Simulation summary

- CuScSnTe2Se (#63): DFT (r2SCAN) per-atom electron population of the occupied Cu(3d) states 9.8, mean energy of the filled copper 3d states measured from the valence band edge -2.31 eV, per-atom electron population of the occupied Sc(3d) states 1.7, mean energy of the filled scandium 3d states measured from the valence band edge -2.42 eV, per-atom electron population of the occupied Sn(5s) states 1.9, mean energy of the filled tin 5s states measured from the valence band edge -6.26 eV
- Rb3Eu(BO3)2 (#58): DFT (r2SCAN) per-atom electron population of the occupied B(2p) states 1.1, mean energy of the filled boron 2p states measured from the valence band edge -4.10 eV, per-atom electron population of the occupied O(2p) states 5.0, mean energy of the filled oxygen 2p states measured from the valence band edge -2.50 eV
- YBiO2Se (P21/m): DFT (r2SCAN) per-atom electron population of the occupied O(2p) states 4.9, mean energy of the filled oxygen 2p states measured from the valence band edge -3.54 eV, per-atom electron population of the occupied Se(4p) states 4.8, mean energy of the filled selenium 4p states measured from the valence band edge -1.35 eV
- SrAuGa (#187): DFT (r2SCAN) per-atom electron population of the occupied Au(5d) states 9.7, normalized first moment of the occupied Au 5d projected density of states about EF -4.78 eV, per-atom electron population of the occupied Ga(4s) states 1.6, normalized first moment of the occupied Ga 4s projected density of states about EF -6.11 eV, per-atom electron population of the occupied Ga(4p) states 2.7, normalized first moment of the occupied Ga 4p projected density of states about EF -2.02 eV
- CaNi6Cu6 (#71): DFT (r2SCAN) per-atom electron population of the occupied Ni(3d) states 9.0, normalized first moment of the occupied Ni 3d projected density of states about EF -1.65 eV, per-atom electron population of the occupied Cu(3d) states 9.8, normalized first moment of the occupied Cu 3d projected density of states about EF -2.87 eV
- TaSe (R-3m): r2SCAN+rVV10 per-atom electron population of the occupied Ta(5d) states 3.9, normalized first moment of the occupied Ta 5d projected density of states about EF -2.92 eV, per-atom electron population of the occupied Se(4p) states 4.3, normalized first moment of the occupied Se 4p projected density of states about EF -3.75 eV
- YCo4Ga (P6/mmm): DFT (r2SCAN) per-atom electron population of the occupied Ga(4p) states 2.7, normalized first moment of the occupied Ga 4p projected density of states about EF -3.31 eV
- In6Se7 (P21/m): r2SCAN+rVV10 per-atom electron population of the occupied In(5s) states 1.2, normalized first moment of the occupied In 5s projected density of states about EF -5.43 eV, per-atom electron population of the occupied In(5p) states 1.5, per-atom electron population of the occupied Se(4p) states 4.5, normalized first moment of the occupied Se 4p projected density of states about EF -3.11 eV
- Ba2ZrTcO6 (Fm-3m): DFT (r2SCAN) per-atom electron population of the occupied Ba(5p) states 5.9, mean energy of the filled barium 5p states measured from the valence band edge -12.03 eV, per-atom electron population of the occupied Zr(4d) states 1.9, mean energy of the filled zirconium 4d states measured from the valence band edge -4.43 eV, per-atom electron population of the occupied Tc(4d) states 4.7, mean energy of the filled technetium 4d states measured from the valence band edge -3.60 eV
- ZnBe2Se3 (#9): DFT (r2SCAN) per-atom electron population of the occupied Zn(3d) states 10, mean energy of the filled zinc 3d states measured from the valence band edge -6.38 eV, per-atom electron population of the occupied Se(4p) states 4.6, mean energy of the filled selenium 4p states measured from the valence band edge -2.67 eV
- C15H16N2O6 (#4): r2SCAN+rVV10 per-atom electron population of the occupied C(2p) states 2.6, mean energy of the filled carbon 2p states measured from the valence band edge -5.10 eV, per-atom electron population of the occupied H(1s) states 0.7, mean energy of the filled hydrogen 1s states measured from the valence band edge -5.38 eV, per-atom electron population of the occupied O(2p) states 4.5, mean energy of the filled oxygen 2p states measured from the valence band edge -3.83 eV
- Ti5VRh6 (#71): DFT (r2SCAN) per-atom electron population of the occupied Ti(3d) states 2.8, normalized first moment of the occupied Ti 3d projected density of states about EF -2.63 eV, per-atom electron population of the occupied V(3d) states 3.8, normalized first moment of the occupied V 3d projected density of states about EF -1.83 eV, per-atom electron population of the occupied Rh(4d) states 8.3, normalized first moment of the occupied Rh 4d projected density of states about EF -3.36 eV
- Sr2Cu (#62): r2SCAN+rVV10 per-atom electron population of the occupied Cu(3d) states 9.9
- Pb2Zr3S8 (#12): r2SCAN+rVV10 per-atom electron population of the occupied Pb(6s) states 1.9, mean energy of the filled lead 6s states measured from the valence band edge -6.78 eV, per-atom electron population of the occupied Pb(6p) states 1.4, per-atom electron population of the occupied Zr(4d) states 2.6, per-atom electron population of the occupied S(3p) states 4.7, mean energy of the filled sulfur 3p states measured from the valence band edge -2.34 eV
- Ba6Bi2PSe (#14): r2SCAN+rVV10 per-atom electron population of the occupied Ba(5p) states 6.0, normalized first moment of the occupied Ba 5p projected density of states about EF -14.47 eV, per-atom electron population of the occupied Bi(6s) states 1.9, normalized first moment of the occupied Bi 6s projected density of states about EF -10.41 eV, per-atom electron population of the occupied Bi(6p) states 4.9, normalized first moment of the occupied Bi 6p projected density of states about EF -1.89 eV
- ZnSnP14 (Pnma): DFT (r2SCAN) per-atom electron population of the occupied P(3p) states 3.4, mean energy of the filled phosphorus 3p states measured from the valence band edge -3.95 eV
- AlCrO4 (#65): r2SCAN+U per-atom electron population of the occupied Al(3p) states 0.6, normalized first moment of the occupied Al 3p projected density of states about EF -4.66 eV, per-atom electron population of the occupied Cr(3d) states 3.9, normalized first moment of the occupied Cr 3d projected density of states about EF -3.91 eV, per-atom electron population of the occupied O(2p) states 4.9, normalized first moment of the occupied O 2p projected density of states about EF -3.38 eV
- ZnMnCr4Te8 (#216): r2SCAN+rVV10 per-atom electron population of the occupied Te(5s) states 1.8, mean energy of the filled tellurium 5s states measured from the valence band edge -11.62 eV, per-atom electron population of the occupied Te(5p) states 4.6, mean energy of the filled tellurium 5p states measured from the valence band edge -3.18 eV
- C8H12FeK2N12 (#148): r2SCAN+rVV10 per-atom electron population of the occupied K(3p) states 6.0, mean energy of the filled potassium 3p states measured from the valence band edge -12.35 eV, per-atom electron population of the occupied Fe(3d) states 6.8, mean energy of the filled iron 3d states measured from the valence band edge -1.31 eV, per-atom electron population of the occupied C(2p) states 2.3, mean energy of the filled carbon 2p states measured from the valence band edge -4.34 eV
- Ca3Pt3Al8 (C2/m): DFT (r2SCAN) per-atom electron population of the occupied Pt(5d) states 9.1, normalized first moment of the occupied Pt 5d projected density of states about EF -4.05 eV, per-atom electron population of the occupied Al(3p) states 2.4, normalized first moment of the occupied Al 3p projected density of states about EF -3.31 eV
- InGa2Sn2 (P4/mbm): DFT (r2SCAN) per-atom electron population of the occupied In(5s) states 1.4, normalized first moment of the occupied In 5s projected density of states about EF -4.41 eV, per-atom electron population of the occupied In(5p) states 1.6, normalized first moment of the occupied In 5p projected density of states about EF -3.28 eV, per-atom electron population of the occupied Ga(4s) states 1.4, normalized first moment of the occupied Ga 4s projected density of states about EF -5.16 eV
- Ni2Cu3Zn4 (#12): DFT (r2SCAN) per-atom electron population of the occupied Ni(3d) states 9.1, normalized first moment of the occupied Ni 3d projected density of states about EF -1.65 eV, per-atom electron population of the occupied Cu(3d) states 9.8, normalized first moment of the occupied Cu 3d projected density of states about EF -3.34 eV, per-atom electron population of the occupied Zn(3d) states 10, normalized first moment of the occupied Zn 3d projected density of states about EF -7.66 eV
- Rb2BeGeBr6 (#146): r2SCAN+rVV10 per-atom electron population of the occupied Rb(4p) states 6.0, mean energy of the filled rubidium 4p states measured from the valence band edge -10.34 eV, per-atom electron population of the occupied Ge(4s) states 1.9, mean energy of the filled germanium 4s states measured from the valence band edge -5.73 eV, per-atom electron population of the occupied Ge(4p) states 1.8, per-atom electron population of the occupied Br(4p) states 5.4
- Hf9Mo4Co (P63/mmc): DFT (r2SCAN) per-atom electron population of the occupied Hf(5d) states 3.0, normalized first moment of the occupied Hf 5d projected density of states about EF -1.70 eV, per-atom electron population of the occupied Mo(4d) states 5.3, normalized first moment of the occupied Mo 4d projected density of states about EF -2.03 eV, per-atom electron population of the occupied Co(3d) states 7.9, normalized first moment of the occupied Co 3d projected density of states about EF -1.98 eV